With PET-OMAD-S (machine-learned potential), we obtain for Al₂BN₃ (P6₃mc) a volume of the unit cell (Z = 2) of 107.9 Å³. With TPSS, we obtain for B2 TiFe a volume of the unit cell (Z = 1) of 25.13 Å³.